Computed values

With r²SCAN, we obtain for K₃SbO₃ (P2₁3, cubic) an electron effective mass of 2.00 m_e.
With PBEsol, we obtain for Cu₆CoNi (P6̄m2, hexagonal) a magnetic moment of 0.20 μB/atom.
With r2SCAN+rVV10, we obtain for a cubic YbHg(111)/hexagonal Cr₂AlC(0001) junction an ideal work of separation of 2.79 J/m^2, a shortest film–substrate distance of 2.75 Å and a Φ(YbHg) − Φ(Cr₂AlC) of -0.71 eV.
Calculations on LaPd8 (I4/mmm) with r²SCAN yield a modulus of rigidity (G) of 35.0 GPa, a Young's modulus of elasticity of 97.2 GPa, a Poisson's coefficient ν of 0.39, a ρ_calc of 11.1 g/cm³, a bulk modulus under hydrostatic loading of 145 GPa and an elastic anisotropy index Aᵁ of 1.8.